{"formula": "Ag4Hf2SSe5", "sg": "Pm", "xc": "PET-OMat-S (machine-learned potential)", "cell volume [Å³]": 317.0, "number of formula units Z": 1, "volume per atom [Å³]": 26.42}
{"formula": "Cu2GaInSe4", "sg": "I-4", "xc": "r2SCAN meta-GGA", "cell volume (16 atoms) [Å³]": 402.3}